First-principles data

Ba1 Pb1 Se4 Sn2 [P2/m] / r2SCAN+SOC / spin-splitting energy ΔE (VB): 0.00 meV / spin-splitting coefficient αVB: 0.00 eV Å / spin-splitting energy ΔE (CB): 0.00 meV / spin-splitting parameter α of the conduction band: 0.00 eV Å
Cu1 Mg1 Se4 Zn2 [I-42m] / r2SCAN (remark: metallic, and in good metals electrons carry most of the heat) / Pugh's ratio B/G: 3.95 / longitudinal sound velocity: 4.12 km s⁻¹ / transverse sound velocity: 1.79 km s⁻¹ / Debye sound velocity vD: 2.03 km s⁻¹ / Debye characteristic temperature: 212 K / minimum lattice thermal conductivity: 0.53 W m⁻¹ K⁻¹
Br5 Cl1 Li6 [C2/m] / r2SCAN / r2SCAN-calculated gap in the absence of spin-orbit effects: 5.93 eV
In4 Ir1 Ru1 Sr2 [Amm2] / r2SCAN / width of the hyperbolic frequency range: 0.00 eV / average imaginary part of the interband relative permittivity (800–2500 nm): 30
Sn2Ge5Si [P3m1], -1.5% uniaxial strain along [0001] / GFN1-xTB (tight binding) / lowest zone-center optical phonon frequency (negative if imaginary): 27.10 cm-1
Ag1 O2 Y1 [R-3m] / HSE06 / computed band gap: 3.82 eV
TiAu2 [I4/mmm] / HSE06 / lowest zone-center optical phonon frequency (negative if imaginary): 116.1 cm-1
Co1 Mg6 O8 [Fm-3m] / r2SCAN+U / mean local plus induced spin moment per Co atom: 1 Bohr magnetons